Calculated properties

At the r2SCAN meta-GGA level, MgS2 [Pnnm] shows a total spin moment of 0.00 μB per formula unit.

According to r2SCAN+rVV10, NiMnS2 [R3m] has a magnetic moment per formula unit of 3.0 μB.

At the r2SCAN meta-GGA level, RbK2TiCl6 [R-3] (remark: another spin order may be lower) shows a magnetic moment of 1.0 μB/formula unit.

According to DFT (PBE), BaIn2Se4 [Cccm] has a magnetic moment per formula unit of 0.00 μB.

According to r2SCAN meta-GGA, Zr2P3NO13 [Cc] has a net moment per formula unit of 0.00 μB.

At the r2SCAN meta-GGA level, Zr5PdZn4 [P4/mmm] shows a total spin moment of 0.8 μB per formula unit.

According to r2SCAN meta-GGA, TiAuAg [I4mm] (remark: another spin order may be lower) has a magnetic moment of 0.63 μB per formula unit.

At the HSE06 hybrid DFT level, Co2Rh4Ni5 [P-1] (remark: doubtful; another spin order may be lower) shows a net moment of 11.90 μB per formula unit.